Simulation summary

Within N12, AuCaSi3 [I4mm, No. 107] is found to have an atomic volume of 18 Å³ per atom.

Within r²SCAN, UAcLiO5 [C2/c, No. 15] is found to have an atomic volume of 15 Å³ per atom.